DFT results

1. Hf3Ti3GeSi2 (P-62m): r2SCAN+D3(BJ)-ATM unit cell volume 154.0 Å³, number of atoms in the cell 9, volume per atom 17.12 Å³
2. Cd₂STe (P3m1, No. 156): Stillinger-Weber (force field) unit cell volume 116.5 Å³, number of formula units Z 1, volume per atom 29.13 Å³
3. BaTiO3 (Amm2): PW91 unit cell volume (10 atoms) 133.2 Å³
4. La₂GaSi (P2₁/m, No. 11): r2SCAN meta-GGA unit cell volume 216.5 Å³, number of atoms in the cell 8
5. CuZn₂AlSe₄ (Cm, No. 8): r2SCAN meta-GGA unit cell volume 355.5 Å³, number of atoms in the cell 16, volume per atom 22.22 Å³
6. VTaC2 (R-3m): TPSS unit cell volume (hexagonal axes, 12 atoms) 121.5 Å³
7. Pt₂SSe (P-4m2, No. 115): SevenNet-0 (machine-learned potential) unit cell volume (4 atoms) 82.57 Å³, volume per atom 20.64 Å³
8. Sc₄CS₃ (Cmmm, No. 65): HISS unit cell volume 261.0 Å³, number of atoms in the cell 16
9. MgGa₂Te₄ (Fmm2, No. 42): DFT (PBEsol) unit cell volume 872.3 Å³, number of atoms in the cell 28
10. Al₆O₈(O₂) (P-1, No. 2): r2SCAN meta-GGA unit cell volume (Z = 3) 410.9 Å³, volume per atom 8.560 Å³
11. Ti6AuBi (Pm-3): r2SCAN meta-GGA unit cell volume 140.0 Å³, number of atoms in the cell 8, volume per atom 17.50 Å³
12. BaSrCaFeO₆ (F-43m, No. 216): PET-OMat-S (machine-learned potential) unit cell volume 560.7 Å³, number of atoms in the cell 40